Computed values

LaPt2Au3 in P6/mmm, No. 191 by DFT (r2SCAN) -> unit cell volume (Z = 1) 119.9 Å³
Hf3Co2Pt2Si5 in Pmm2, No. 25 by SevenNet-0 (machine-learned potential) -> unit cell volume 199.6 Å³, number of formula units Z 1, volume per atom 16.64 Å³
Al2Pt in P4/mmm by DFT-PBE -> unit cell volume 53.43 Å³, number of formula units Z 1
CdHgS2 in P3m1, No. 156 by vdW-DF2 -> unit cell volume 346.6 Å³, number of formula units Z 3
BeCdZnTe3 in P3m1, No. 156 by DFT-PBEsol -> unit cell volume 167.7 Å³, number of formula units Z 1, volume per atom 27.94 Å³
LiH4AsCO3 in P21/c, No. 14 by MACE-MPA-0+D3(BJ) (machine-learned potential) -> unit cell volume 436.8 Å³, number of formula units Z 4
FePd5 in Cmmm, No. 65 by MEAM (force field) -> unit cell volume (12 atoms) 172.9 Å³
V2MoO7 in P21, No. 4 by r2SCAN+U+rVV10 -> unit cell volume 419.6 Å³, number of atoms in the cell 40, volume per atom 10.49 Å³
Cs2UO4 in Cmmm, No. 65 by DFT (r2SCAN) -> unit cell volume (14 atoms) 377.7 Å³
ZrCl4 in P2/c by r2SCAN+rVV10 -> unit cell volume (Z = 2) 272.0 Å³
BaZnBi2 in I4/mmm, No. 139 by DFT (r2SCAN) -> unit cell volume 518.2 Å³, number of atoms in the cell 16
PbFe2HfO6 in R3 by SevenNet-l3i5 (machine-learned potential) -> unit cell volume (hexagonal axes, 30 atoms) 375.5 Å³, volume per atom 12.52 Å³
In3Al3P2Sb4 in P3m1, No. 156 by hybrid DFT (HSE06) -> unit cell volume (12 atoms) 347.3 Å³
GeHf2O6 in C222, No. 21 by MACE-MPA-0 (machine-learned potential) -> unit cell volume 399.4 Å³, number of atoms in the cell 18
TiSiO4 in Pmma, No. 51 by DFT-PBE -> unit cell volume (Z = 2) 249.4 Å³
NaSc36As32Te8 in R-3m by r2SCAN+rVV10 -> unit cell volume (hexagonal axes) 5121 Å³, number of atoms in the cell 231, volume per atom 22.17 Å³
TlSrBr3 in P21/m, No. 11 by r2SCAN+rVV10 -> unit cell volume 362.7 Å³, number of formula units Z 2
In5As3Se3 in Cm, No. 8 by DFT (r2SCAN) -> unit cell volume 643.9 Å³, number of formula units Z 2
cubic perovskite SrSnO3 by rigid-ion Morse (force field) -> unit cell volume 67.32 Å³, number of formula units Z 1, volume per atom 13.46 Å³
K2HgSe in Fm-3m, No. 225 by r2SCAN+rVV10 -> unit cell volume 484.3 Å³, number of atoms in the cell 16, volume per atom 30.27 Å³
Cd3N2 in C2/m, No. 12 by hybrid DFT (HSE06) -> unit cell volume 453.8 Å³, number of formula units Z 6, volume per atom 15.13 Å³
Sc2Ni2Si in Immm by MS1 -> unit cell volume 154.0 Å³, number of atoms in the cell 10, volume per atom 15.40 Å³
ScSi2 in Cmcm, No. 63 by DFT (r2SCAN) -> unit cell volume (12 atoms) 201.8 Å³
Rb2CdSi in Cmcm, No. 63 by SevenNet-l3i5 (machine-learned potential) -> unit cell volume 612.5 Å³, number of formula units Z 4
In2GaP3 in Imm2, No. 44 by DFT (r2SCAN) -> unit cell volume 285.3 Å³, number of atoms in the cell 12, volume per atom 23.78 Å³
TaIr2Al5 in I4/mmm, No. 139 by PET-OMat-S (machine-learned potential) -> unit cell volume (Z = 2) 242.0 Å³
Cu2CdO4 in I41/amd by DFT (r2SCAN) -> unit cell volume 342.9 Å³, number of atoms in the cell 28
Ta3MnFe2 in P4/mmm by PET-OMat-S (machine-learned potential) -> unit cell volume (6 atoms) 86.09 Å³
Nb3Bi in Pm-3n, No. 223 by DFT-PBE -> unit cell volume (8 atoms) 155.0 Å³, volume per atom 19.38 Å³
HfZrPtCo in F-43m, No. 216 by MS0 -> unit cell volume 276.8 Å³, number of atoms in the cell 16
K2Na3InO4 in Pnnm, No. 58 by DFT (r2SCAN) -> unit cell volume 659.6 Å³, number of formula units Z 4
Na2Ce2NpS6 in C2/m by r2SCAN+rVV10 -> unit cell volume (Z = 2) 570.5 Å³